First-principles data

amorphous Si94Zr6 oxynitride with 28% N was studied in r2SCAN+rVV10 (remark: a learned potential made the glass), where its κ_min (Cahill-Pohl, 300 K) equals 1.2 W/mK, its Cahill–Pohl κ_min(T → ∞) equals 1.5 W/mK, its longitudinal sound velocity equals 6.90 km s⁻¹ and its transverse speed of sound equals 4.04 km s⁻¹. amorphous N43Si31H26 at 2.112 g/cm³ was studied in r2SCAN+rVV10 (remark: a learned potential made the glass), where its κ_min (Cahill-Pohl, 300 K) equals 1.4 W/mK, its Cahill–Pohl κ_min(T → ∞) equals 1.7 W/mK, its longitudinal sound velocity equals 7.39 km s⁻¹ and its transverse speed of sound equals 4.39 km s⁻¹. amorphous C53H40Si7 at 1.927 g/cm³ was studied in r2SCAN+rVV10 (remark: a learned potential made the glass), where its κ_min (Cahill-Pohl, 300 K) equals 1.8 W/mK, its Cahill–Pohl κ_min(T → ∞) equals 2.6 W/mK, its longitudinal sound velocity equals 8.69 km s⁻¹ and its transverse speed of sound equals 4.74 km s⁻¹.